formula	space group	method	remark	result
magnesium copper telluride (MgCuTe₂)	P3m1	PET-OMat-S (machine-learned potential)	-	unit cell volume 356.9 Å³; number of formula units Z 3; volume per atom 29.74 Å³
intermetallic Ta₃VRu₂	Cmmm	DFT-r2SCAN	-	cell volume (Z = 4) 373.4 Å³
intermetallic Co₂Ni	Immm	DFT-r2SCAN	-	unit cell volume (Z = 2) 63.84 Å³
lanthanum hafnium arsenide (LaHf₃As₄)	P6₃/mmc	r²SCAN+rVV10	-	volume of the unit cell 347.4 Å³; number of formula units Z 2
La2Zn	I4/mcm	DFT-PBEsol	-	cell volume V (Z = 4) 323.4 Å³
lithium iron sulfide (LiFeS₂)	C2/m	DFT-PBEsol	not the ground state	unit-cell volume 111.8 Å³; number of formula units Z 2
TlAg3Mg8Ga4Se16	Imm2	HSEsol	-	conventional cell volume 1640 Å³; number of formula units Z 2; volume per atom 25.63 Å³
KRbI₂BrCl	P1	DFT-PBEsol	-	volume of the conventional unit cell 483.1 Å³; number of formula units Z 2
Mg₂Zn₂SSe₃	P3m1	DFT-PBEsol	-	unit-cell volume (8 atoms) 186.7 Å³
VMn2	I4/mmm	DFT-PBEsol	-	unit cell volume 66.60 Å³; number of atoms in the cell 6
Li₆TiSi₂O₉	Cmc2₁	DFT-r2SCAN	-	cell volume 733.0 Å³; number of formula units Z 4
CsGeI₂Br	Pmmm	DFT-PBE	-	conventional cell volume 203.1 Å³; number of atoms in the cell 5
ordered W₀.₅Mo₀.₅S₂	P3̄m1	rev-vdW-DF2	-	unit cell volume 215.4 Å³; number of atoms in the cell 12
NaZnCrO₄(OH)	P2₁2₁2₁	r²SCAN+rVV10	-	conventional cell volume (36 atoms) 400.7 Å³
GaB₂As₂Sb	I4̄m2	DFT-PBEsol	-	volume of the conventional unit cell (12 atoms) 215.0 Å³
ordered Hg₀.₂₅Cd₀.₇₅O	Cmmm	DFT-r2SCAN	-	volume of the unit cell 216.5 Å³; number of atoms in the cell 16
magnesium zinc oxide (Mg₂ZnO₃)	P3̄m1	DFT-HSE06	-	conventional cell volume (Z = 1) 56.64 Å³
CaLaMg4	Immm	PET-OMat-S (machine-learned potential)	-	cell volume V (Z = 2) 349.1 Å³; volume per atom 29.10 Å³
CsRb₃Br₂I₂	I4mm	PET-OMat-S (machine-learned potential)	-	unit-cell volume 682.7 Å³; number of atoms in the cell 16; volume per atom 42.67 Å³
Sr₂ZrGeO₆	I4/m	DFT-r2SCAN	-	volume of the conventional unit cell (Z = 2) 248.4 Å³
yttrium gold silicide (Y₅Au₂Si₂)	Cmce	DFT-r2SCAN	-	conventional cell volume (36 atoms) 870.1 Å³
ordered PbS₀.₅Se₀.₅	P4/mmm	PET-OMAD-S (machine-learned potential)	-	volume of the unit cell 108.4 Å³; number of atoms in the cell 4; volume per atom 27.11 Å³
scandium disilicide	C2/m	DFT-r2SCAN	-	unit cell volume 209.4 Å³; number of atoms in the cell 12; volume per atom 17.45 Å³
BiSbSe₃	Pmc2₁	MACE-MPA-0 (machine-learned potential)	-	volume of the unit cell 607.4 Å³; number of formula units Z 4